Simulation summary

SnZr₄SbN₂ (space group P6̄m2) / r2SCAN meta-GGA / interband ε2 (0.5 eV) 43 / interband ε2 (0.75 eV) 45 / interband ε2 (1 eV) 34 / interband ε2 (1.25 eV) 30 / interband ε2 (1.5 eV) 22 / interband ε2 (2 eV) 20
Cd₃Lu (space group Cmcm) / r2SCAN meta-GGA / interband ε2 (3 eV) 13 / interband ε2 (5 eV) 5.2
InAu₂BaGe (space group P4/nmm) / r2SCAN meta-GGA / interband ε2 (0.5 eV) 52 / interband ε2 (0.75 eV) 33 / interband ε2 (1 eV) 22 / interband ε2 (1.25 eV) 16 / interband ε2 (1.5 eV) 16 / interband ε2 (2 eV) 19
Ca2AgIn (space group Pmma) / r2SCAN meta-GGA / interband ε2 (0.5 eV) 42 / interband ε2 (0.75 eV) 21 / interband ε2 (1 eV) 23 / interband ε2 (1.25 eV) 15 / interband ε2 (1.5 eV) 9.8 / interband ε2 (2 eV) 7.2
Rh₂Co₃ (space group C2/m) / r2SCAN meta-GGA / interband ε2 (3 eV) 17 / interband ε2 (5 eV) 5.7
ZnPt₆Mn (space group P4/mmm) / r2SCAN meta-GGA / interband ε2 (0.5 eV) 55 / interband ε2 (0.75 eV) 58 / interband ε2 (1 eV) 45 / interband ε2 (1.25 eV) 36 / interband ε2 (1.5 eV) 30 / interband ε2 (2 eV) 23
AgTiHf₂C (space group P4/mmm) / r2SCAN meta-GGA / interband ε2 (3 eV) 14 / interband ε2 (5 eV) 8.6
Sr2Cu4AsP3 (space group P-4m2) / r2SCAN meta-GGA / interband ε2 (3 eV) 12 / interband ε2 (5 eV) 8.9
SrCu2BSe4 (space group I-42m) / r2SCAN meta-GGA / interband ε2 (3 eV) 3.1 / interband ε2 (5 eV) 5.9
Rh₂SbTe (space group P6̄m2) / r2SCAN meta-GGA / interband ε2 (0.5 eV) 81 / interband ε2 (0.75 eV) 25 / interband ε2 (1 eV) 27 / interband ε2 (1.25 eV) 28 / interband ε2 (1.5 eV) 21 / interband ε2 (2 eV) 12
Sn₄Pd₁₅Y (space group P4/mmm) / r2SCAN meta-GGA / interband ε2 (0.5 eV) 41 / interband ε2 (0.75 eV) 51 / interband ε2 (1 eV) 49 / interband ε2 (1.25 eV) 41 / interband ε2 (1.5 eV) 44 / interband ε2 (2 eV) 31
SnGa₂In₃Ba₅ (space group P6̄m2) / r2SCAN meta-GGA / interband ε2 (0.5 eV) 22 / interband ε2 (0.75 eV) 16 / interband ε2 (1 eV) 27 / interband ε2 (1.25 eV) 30 / interband ε2 (1.5 eV) 21 / interband ε2 (2 eV) 20
Ga₄Au₃Sr₂Si₂ (space group Cmmm) / r2SCAN meta-GGA / interband ε2 (3 eV) 12 / interband ε2 (5 eV) 5.6
Ga₂PdCo (space group P4/mmm) / r2SCAN meta-GGA / interband ε2 (0.5 eV) 25 / interband ε2 (0.75 eV) 13 / interband ε2 (1 eV) 13 / interband ε2 (1.25 eV) 11 / interband ε2 (1.5 eV) 9.9 / interband ε2 (2 eV) 10
BiPt₄La₂Sb₃ (space group P4̄m2) / r2SCAN meta-GGA / interband ε2 (3 eV) 10 / interband ε2 (5 eV) 8.9
BiAuPd₆ (space group Fm3̄m) / r2SCAN meta-GGA / interband ε2 (3 eV) 15 / interband ε2 (5 eV) 5.3